Within r²SCAN, the Mg-Ga compound MgGa5 (space group C2/m) is found to have a distance to the convex hull of 102 meV atom⁻¹, a crystal binding energy relative to isolated atoms of 2.63 eV atom⁻¹, a Fermi-level density of states of 0.33 per eV per atom, an unrenormalized Sommerfeld coefficient γ0 of 4.68 mJ/(mol K²) and a mass density of 5.68 g/cm3.

nickel rhodium oxide (NiRh2O6) (space group P-31m) was studied in r2SCAN+U, where its distance to the convex hull equals 115 meV atom⁻¹, its Fermi-level density of states equals 0.43 per eV per atom, its unrenormalized Sommerfeld coefficient γ0 equals 9.18 mJ/(mol K²) and its mass density equals 6.43 g/cm3.

Within r²SCAN, the Sc-Rh-Ga compound Sc3RhGa5 (space group Amm2) is found to have a distance to the convex hull of 63 meV atom⁻¹, a crystal binding energy relative to isolated atoms of 4.27 eV atom⁻¹, a Fermi-level density of states of 0.35 per eV per atom, an unrenormalized Sommerfeld coefficient γ0 of 7.47 mJ/(mol K²) and a mass density of 6.22 g/cm3.

Bi1 Ge3 La2 Pt4 (space group P-4m2) was studied in r²SCAN, where its distance to the convex hull equals 91 meV atom⁻¹, its crystal binding energy relative to isolated atoms equals 5.35 eV atom⁻¹, its Fermi-level density of states equals 0.56 per eV per atom, its unrenormalized Sommerfeld coefficient γ0 equals 13.2 mJ/(mol K²), its mass density equals 11.81 g/cm3 and its E_form (SOC) equals -0.865 eV atom⁻¹.

Within r²SCAN, scandium ruthenium germanide (Sc4Ru3Ge) (space group R-3m) is found to have a distance to the convex hull of 16 meV atom⁻¹, a crystal binding energy relative to isolated atoms of 5.54 eV atom⁻¹, a Fermi-level density of states of 0.44 per eV per atom, an unrenormalized Sommerfeld coefficient γ0 of 8.24 mJ/(mol K²) and a mass density of 6.89 g/cm3.

Within r2SCAN+U, calcium chromium rhenium oxide (Ca2CrReO6) (space group P2_1/c) is found to have a distance to the convex hull of 1 meV atom⁻¹, a Fermi-level density of states of 0.13 per eV per atom, an unrenormalized Sommerfeld coefficient γ0 of 3.1 mJ/(mol K²), a mass density of 6.13 g/cm3 and an E_form (SOC) of -2.642 eV atom⁻¹.

Within r²SCAN, barium platinum arsenide (BaPt2As2) (space group I4/mmm) is found to have a distance to the convex hull of 79 meV atom⁻¹, a crystal binding energy relative to isolated atoms of 4.66 eV atom⁻¹, a Fermi-level density of states of 0.44 per eV per atom, an unrenormalized Sommerfeld coefficient γ0 of 5.20 mJ/(mol K²), a mass density of 10.28 g/cm3 and an E_form (SOC) of -0.814 eV atom⁻¹.

Zr2AlC MAX phase (space group P6_3/mmc) was studied in r²SCAN, where its distance to the convex hull equals 47 meV atom⁻¹, its crystal binding energy relative to isolated atoms equals 6.39 eV atom⁻¹, its Fermi-level density of states equals 0.29 per eV per atom, its unrenormalized Sommerfeld coefficient γ0 equals 2.76 mJ/(mol K²) and its mass density equals 5.29 g/cm3. Experimentally, Zr2AlC (P63/mmc) has a density of 5.3 g/cm³ (theoretical density from lattice parameters).

Within r²SCAN, potassium sodium zinc fluoride (K3Na2ZnF9) (space group P-3m1) is found to have a distance to the convex hull of 45 meV atom⁻¹, a crystal binding energy relative to isolated atoms of 3.46 eV atom⁻¹, a Fermi-level density of states of 0.80 per eV per atom, an unrenormalized Sommerfeld coefficient γ0 of 28.5 mJ/(mol K²) and a mass density of 3.04 g/cm3.

Mg2Rh5SnP2 (space group P4/mbm) was studied in r²SCAN, where its distance to the convex hull equals 55 meV atom⁻¹, its crystal binding energy relative to isolated atoms equals 4.78 eV atom⁻¹, its Fermi-level density of states equals 0.35 per eV per atom, its unrenormalized Sommerfeld coefficient γ0 equals 8.2 mJ/(mol K²), its mass density equals 8.18 g/cm3 and its E_form (SOC) equals -0.713 eV atom⁻¹.

Co2 La1 N1 P1 (space group Cmcm) was studied in r²SCAN, where its distance to the convex hull equals 157 meV atom⁻¹, its crystal binding energy relative to isolated atoms equals 5.17 eV atom⁻¹, its Fermi-level density of states equals 0.59 per eV per atom, its unrenormalized Sommerfeld coefficient γ0 equals 6.95 mJ/(mol K²) and its mass density equals 7.29 g/cm3.

Ni15Al4Sb (space group P4/mmm) was studied in r²SCAN, where its distance to the convex hull equals 7 meV atom⁻¹, its crystal binding energy relative to isolated atoms equals 4.69 eV atom⁻¹, its Fermi-level density of states equals 0.53 per eV per atom, its unrenormalized Sommerfeld coefficient γ0 equals 24.8 mJ/(mol K²), its mass density equals 8.17 g/cm3 and its E_form (SOC) equals -0.357 eV atom⁻¹.

Within r²SCAN, the Ta-Pd-Au compound Ta2Pd9Au (space group P4/mmm) is found to have a distance to the convex hull of 1 meV atom⁻¹, a crystal binding energy relative to isolated atoms of 5.09 eV atom⁻¹, a Fermi-level density of states of 0.20 per eV per atom, an unrenormalized Sommerfeld coefficient γ0 of 5.5 mJ/(mol K²), a mass density of 13.67 g/cm3 and an E_form (SOC) of -0.402 eV atom⁻¹.

Sc4SiPTe2 (space group P2/m) was studied in r²SCAN, where its distance to the convex hull equals 31 meV atom⁻¹, its crystal binding energy relative to isolated atoms equals 4.92 eV atom⁻¹, its Fermi-level density of states equals 0.33 per eV per atom, its unrenormalized Sommerfeld coefficient γ0 equals 6.24 mJ/(mol K²), its mass density equals 4.56 g/cm3 and its E_form (SOC) equals -1.331 eV atom⁻¹.

Within r²SCAN, La2CuNpS5 (space group Cmc21) is found to have a distance to the convex hull of 36 meV atom⁻¹, a crystal binding energy relative to isolated atoms of 5.47 eV atom⁻¹, a Fermi-level density of states of 0.09 per eV per atom, an unrenormalized Sommerfeld coefficient γ0 of 1.98 mJ/(mol K²), a mass density of 6.04 g/cm3 and an E_form (SOC) of -2.023 eV atom⁻¹.

the Ca-Y compound Ca7Y (space group Fm-3m) was studied in r²SCAN, where its distance to the convex hull equals 53 meV atom⁻¹, its crystal binding energy relative to isolated atoms equals 2.29 eV atom⁻¹, its Fermi-level density of states equals 0.68 per eV per atom, its unrenormalized Sommerfeld coefficient γ0 equals 12.80 mJ/(mol K²) and its mass density equals 1.85 g/cm3.